Simulation summary

PbY3N2 (P63/mmc) was studied in r²SCAN, where its unit cell volume equals 227.4 Å³ and its number of formula units Z equals 2. Within GGA-PBEsol, HfNb2Si6 (C222) is found to have a unit cell volume (18 atoms) of 266.4 Å³. Pt4MoV (C2/m, No. 12) was studied in MACE-MPA-0 (machine-learned potential), where its unit cell volume equals 181.0 Å³ and its number of formula units Z equals 2. Within MACE-MPA-0 (machine-learned potential), InCo4Pt (P-6m2, No. 187) is found to have a unit cell volume of 80.65 Å³ and a number of atoms in the cell of 6. Within r²SCAN, Ag2KAsO4 (I222, No. 23) is found to have a unit cell volume (Z = 2) of 246.1 Å³. Within r2SCAN+U, AuMnK2Br6 (P21/c, No. 14) is found to have a unit cell volume (20 atoms) of 609.4 Å³. YAlSi2O7 (C2) was studied in GGA-PBEsol, where its unit cell volume equals 240.4 Å³ and its number of atoms in the cell equals 22. Within GGA-PBE, AlBAs2 (R3m, No. 160) is found to have a unit cell volume (hexagonal axes) of 224.6 Å³ and a number of atoms in the cell of 12. PdRa2O3 (Immm, No. 71) was studied in r²SCAN, where its unit cell volume (12 atoms) equals 226.4 Å³. MnAu3Cu (C2/c) was studied in r²SCAN, where its unit cell volume (Z = 4) equals 318.2 Å³. Within HSE03, Al6PdCuSr2 (Amm2, No. 38) is found to have a unit cell volume (20 atoms) of 414.3 Å³. Within GGA-PBEsol, LiYZn2 (Fm-3m) is found to have a unit cell volume of 293.0 Å³ and a number of atoms in the cell of 16. Hf2NSe2 (R-3m, No. 166) was studied in vdW-DF-cx, where its unit cell volume (hexagonal axes) equals 269.4 Å³ and its number of atoms in the cell equals 15. 1T-ZrTe2 was studied in r2SCAN+rVV10, where its unit cell volume equals 92.73 Å³ and its number of atoms in the cell equals 3. Within GGA-PBE, NiCdS2 (P3m1, No. 156) is found to have a unit cell volume of 83.24 Å³ and a number of formula units Z of 1. Within GGA-PBEsol, AlB6N4Sb3 (Cm, No. 8) is found to have a unit cell volume of 337.6 Å³, a number of atoms in the cell of 28 and a volume per atom of 12.06 Å³. TcSn2Zr12SiO32 (Fmm2, No. 42) was studied in PBE0, where its unit cell volume (192 atoms) equals 2118 Å³ and its volume per atom equals 11.03 Å³. Al2PdAg (Fm-3m, No. 225) was studied in r2SCAN-L, where its unit cell volume (Z = 4) equals 242.4 Å³ and its volume per atom equals 15.15 Å³. Within PET-OMAD-S (machine-learned potential), Ag2CaTeSe4 (Imma, No. 74) is found to have a unit cell volume (32 atoms) of 729.6 Å³. ZrAg6F14 (C2/m, No. 12) was studied in r²SCAN, where its unit cell volume (42 atoms) equals 664.0 Å³ and its volume per atom equals 15.81 Å³. AlPt3 (I4/mcm, No. 140) was studied in r²SCAN, where its unit cell volume equals 236.3 Å³ and its number of formula units Z equals 4. Within r²SCAN, Fe12Li2P7 (P-6, No. 174) is found to have a unit cell volume (Z = 1) of 251.8 Å³. Within r2SCAN+rVV10, BiY4Se2 (Cmcm, No. 63) is found to have a unit cell volume of 752.9 Å³, a number of formula units Z of 4 and a volume per atom of 26.89 Å³. Sc4PdC2 (Cmcm) was studied in r²SCAN, where its unit cell volume (28 atoms) equals 453.3 Å³. SiGe7 (Cm, No. 8) was studied in GGA-PBE, where its unit cell volume equals 375.0 Å³ and its number of formula units Z equals 2. ZrCuSn (P63mc) was studied in r²SCAN, where its unit cell volume (6 atoms) equals 112.7 Å³. L12 IrMn3 (Pm-3m, No. 221) was studied in BLYP, where its unit cell volume (Z = 1) equals 52.56 Å³. Within GGA-PBEsol, GeTiO4 (Pmmm) is found to have a unit cell volume of 118.6 Å³ and a number of formula units Z of 2. Within r2SCAN+rVV10, Sc2Te2S (C2/m, No. 12) is found to have a unit cell volume (Z = 4) of 528.4 Å³. Within SevenNet-l3i5+D3(BJ) (machine-learned potential), ZnBe2F6 (C222, No. 21) is found to have a unit cell volume (18 atoms) of 270.2 Å³ and a volume per atom of 15.01 Å³. CaGe3 (I4/mmm, No. 139) was studied in r2SCAN+rVV10, where its unit cell volume equals 654.0 Å³, its number of atoms in the cell equals 32 and its volume per atom equals 20.44 Å³. Within GGA-PBEsol, Zn5STe4 (I-4m2, No. 119) is found to have a unit cell volume (20 atoms) of 520.0 Å³ and a volume per atom of 26.00 Å³.